First-principles data

| compound | space group | theory | remark | result | experimental value |
|---|---|---|---|---|---|
| monoclinic Rb2PtI4Cl2 | C2/m | r2SCAN+rVV10 | - | E_hull 17 meV atom⁻¹; cohesive energy of the solid 2.91 eV per atom; volumetric mass density 5.00 g/cc; ΔH_f (incl. SOC) -1.099 eV per atom | - |
| triclinic C28H28CoN2O12 | P-1 | r2SCAN+rVV10 | - | E_hull 163 meV atom⁻¹; cohesive energy of the solid 5.06 eV per atom; volumetric mass density 1.77 g/cc | - |
| triclinic K4CuGe2O7 | P-1 | DFT-r2SCAN | - | E_hull 38 meV atom⁻¹; cohesive energy of the solid 4.22 eV per atom; volumetric mass density 3.18 g/cc | - |
| monoclinic Cs2SrCeSe4 | P2/m | r2SCAN+rVV10 | - | E_hull 21 meV atom⁻¹; cohesive energy of the solid 4.22 eV per atom; volumetric mass density 4.82 g/cc | - |
| monoclinic Cs2NpCl4F2 | C2/m | r2SCAN+rVV10 | - | E_hull 48 meV atom⁻¹; cohesive energy of the solid 4.29 eV per atom; volumetric mass density 4.18 g/cc; ΔH_f (incl. SOC) -2.772 eV per atom | - |
| cubic BaAg4Cu3F12 | Im-3 | DFT-r2SCAN | - | E_hull 92 meV atom⁻¹; cohesive energy of the solid 3.63 eV per atom; volumetric mass density 5.50 g/cc | - |
| triclinic C7H7NO3 | P-1 | r2SCAN+rVV10 | - | E_hull 388 meV atom⁻¹; cohesive energy of the solid 4.84 eV per atom; volumetric mass density 1.62 g/cc | - |
| orthorhombic Ac2(CN2)NCl | Cmmm | DFT-r2SCAN | - | E_hull 0.0 meV atom⁻¹; cohesive energy of the solid 5.87 eV per atom; volumetric mass density 6.43 g/cc; ΔH_f (incl. SOC) -1.537 eV per atom | - |
| triclinic C17H13AgClN3O4S | P-1 | r2SCAN+rVV10 | - | E_hull 283 meV atom⁻¹; cohesive energy of the solid 5.05 eV per atom; volumetric mass density 2.06 g/cc | - |
| CdBeTe2 | Pmn21 | r2SCAN+rVV10 | - | E_hull 39 meV atom⁻¹; cohesive energy of the solid 3.01 eV per atom; volumetric mass density 5.61 g/cc; ΔH_f (incl. SOC) -0.441 eV per atom | - |
| orthorhombic YAuGeS3 | Cmcm | DFT-r2SCAN | - | E_hull 128 meV atom⁻¹; cohesive energy of the solid 4.41 eV per atom; volumetric mass density 5.51 g/cc; ΔH_f (incl. SOC) -1.023 eV per atom | - |
| monoclinic CsTl2PuCl6 | P21/c | r2SCAN+U | - | E_hull 28 meV atom⁻¹; volumetric mass density 4.66 g/cc | - |
| rhombohedral hafnium disulphide | R-3m | r2SCAN+rVV10 | - | E_hull 0.0 meV atom⁻¹; cohesive energy of the solid 6.08 eV per atom; volumetric mass density 5.94 g/cc; ΔH_f (incl. SOC) -1.800 eV per atom | HfS2 (hexagonal, P-3m1): density = 6.03 g/cm³ (theoretical density) |
| MnF3 | P-1 | r2SCAN+U | - | E_hull 0.0 meV atom⁻¹; volumetric mass density 3.58 g/cc | density = 3.66 g/cm³ (triclinic, distorted rhombohedral, powder, X-ray diffraction) |
| K2CeAcO4 | P2/m | r2SCAN+U | - | E_hull 10 meV atom⁻¹; volumetric mass density 5.54 g/cc | - |
| rhombohedral Nd6TcO12 | R-3 | DFT-r2SCAN | 4f levels left out | E_hull 0.0 meV atom⁻¹; volumetric mass density 6.67 g/cc; net magnetisation without the 4f contribution 1 μB per formula unit | - |